Simulation summary

r²SCAN+rVV10 predicts that amorphous Si65Al30B5 oxynitride with 56% N (remark: a learned potential made the glass) has a phonon contribution to the entropy at 300 K of 1.37 k_B per atom and a zero point energy EZP of 106 meV per atom.

r2SCAN predicts that ZnRh₂Hf (Fm3̄m, No. 225) has a convex hull distance ΔE_hull of 0.0 meV per atom, a cohesion energy of 5.58 eV atom⁻¹, an electronic DOS g(EF) of 0.15 per eV per atom, a Sommerfeld constant without mass enhancement of 1.40 mJ/(mol K²), a density ρ of 12.37 g/cm³ and a formation enthalpy with spin-orbit coupling of -0.904 eV atom⁻¹.

r2SCAN gives Sn₄Pt (Ccce, No. 68) an isochoric molar heat capacity at 50 K of 65.0 J/(mol K), an isochoric molar heat capacity at 100 K of 103.0 J/(mol K), an isochoric molar heat capacity at 200 K of 118.5 J/(mol K), an isochoric molar heat capacity at 298 K of 122.0 J/(mol K), an isochoric molar heat capacity at 600 K of 124.0 J/(mol K) and an isochoric molar heat capacity at 1000 K of 124.5 J/(mol K).

r²SCAN+rVV10 predicts that TaTi₂Se₆ (C2/m, No. 12) has a convex hull distance ΔE_hull of 9 meV per atom, a cohesion energy of 4.99 eV atom⁻¹, an electronic DOS g(EF) of 0.37 per eV per atom, a Sommerfeld constant without mass enhancement of 7.83 mJ/(mol K²), a density ρ of 6.11 g/cm³ and a formation enthalpy with spin-orbit coupling of -1.173 eV atom⁻¹.